{"formula": "Y3ZrBi5", "sg": "P6_3/mcm, #193", "xc": "r2SCAN+rVV10", "E_above_hull [meV atom⁻¹]": 70, "E_coh per atom [eV/atom]": 4.35, "D(EF) [per eV per atom]": 0.38, "bare Sommerfeld coefficient [mJ/(mol K²)]": 8.10, "density [g cm⁻³]": 9.32, "formation energy with SOC [eV/atom]": -0.811}
{"formula": "Sc3Hf2N4", "sg": "C2/m, #12", "xc": "r2SCAN", "E_above_hull [meV atom⁻¹]": 76, "E_coh per atom [eV/atom]": 6.75, "D(EF) [per eV per atom]": 0.31, "bare Sommerfeld coefficient [mJ/(mol K²)]": 6.57, "density [g cm⁻³]": 7.89, "formation energy with SOC [eV/atom]": -1.869}
{"formula": "SrZr2Se4", "sg": "Cmcm", "xc": "r2SCAN+rVV10", "E_above_hull [meV atom⁻¹]": 80, "E_coh per atom [eV/atom]": 5.28, "D(EF) [per eV per atom]": 0.36, "bare Sommerfeld coefficient [mJ/(mol K²)]": 5.95, "density [g cm⁻³]": 5.68}
{"formula": "Zr2Nb3Fe", "sg": "R-3m, #166", "xc": "PBEsol+DMFT", "γ [mJ/(mol K²)]": 13.428}
{"formula": "Cu2Al2Se3S", "sg": "C2, #5", "xc": "r2SCAN", "molar heat capacity at constant volume at 50 K [J/(mol K)]": 56.0, "molar heat capacity at constant volume at 100 K [J/(mol K)]": 111.2, "molar heat capacity at constant volume at 200 K [J/(mol K)]": 163.2, "molar heat capacity at constant volume at 298 K [J/(mol K)]": 180.8, "molar heat capacity at constant volume at 600 K [J/(mol K)]": 194.4, "molar heat capacity at constant volume at 1000 K [J/(mol K)]": 197.6}
{"formula": "glassy S59Ge41", "xc": "r2SCAN+rVV10", "remark": "a learned potential made the glass", "vibrational entropy at room temperature [k_B per atom]": 3.84, "zero-point energy per atom [meV atom⁻¹]": 39.2}
{"formula": "C10H10Cl4MnN2", "sg": "C2/c", "xc": "r2SCAN+rVV10", "molar heat capacity at constant volume at 50 K [J/(mol K)]": 78, "molar heat capacity at constant volume at 100 K [J/(mol K)]": 154, "molar heat capacity at constant volume at 200 K [J/(mol K)]": 227, "molar heat capacity at constant volume at 298 K [J/(mol K)]": 292, "molar heat capacity at constant volume at 600 K [J/(mol K)]": 440, "molar heat capacity at constant volume at 1000 K [J/(mol K)]": 540}
{"formula": "MgZnS2", "sg": "P-4m2", "xc": "r2SCAN, harmonic, at constant volume", "constant-volume heat capacity at 298 K (r2SCAN, harmonic approximation) [J/(mol K)]": 88.4}
{"formula": "MgScIrRh", "sg": "F-43m", "xc": "PBEsol", "lowest optical-branch frequency at the BZ center (negative for an imaginary mode) [cm⁻¹]": 147.0, "direction-averaged CLTE at room temperature [×10⁻⁶ K⁻¹]": 9.310, "Grüneisen parameter at room temperature": 1.745, "molar heat capacity at constant pressure and 300 K [J/(mol K)]": 94.44, "S(298.15 K) [J/(mol K)]": 123.36}
{"formula": "LaRhBiO6", "sg": "P312, #149", "xc": "PBEsol+DMFT", "γ [mJ/(mol K²)]": 49.815}
{"formula": "RbAuO2", "sg": "Cmcm", "xc": "r2SCAN", "molar heat capacity at constant volume at 50 K [J/(mol K)]": 31.6, "molar heat capacity at constant volume at 100 K [J/(mol K)]": 50.8, "molar heat capacity at constant volume at 200 K [J/(mol K)]": 70.8, "molar heat capacity at constant volume at 298 K [J/(mol K)]": 82.4, "molar heat capacity at constant volume at 600 K [J/(mol K)]": 94.4, "molar heat capacity at constant volume at 1000 K [J/(mol K)]": 97.6}
{"formula": "CaBi2O6", "sg": "P-31m, #162", "xc": "PBEsol", "lowest optical-branch frequency at the BZ center (negative for an imaginary mode) [cm⁻¹]": 72.31, "direction-averaged CLTE at room temperature [×10⁻⁶ K⁻¹]": 8.439, "Grüneisen parameter at room temperature": 0.858, "molar heat capacity at constant pressure and 300 K [J/(mol K)]": 181.98, "S(298.15 K) [J/(mol K)]": 204.03}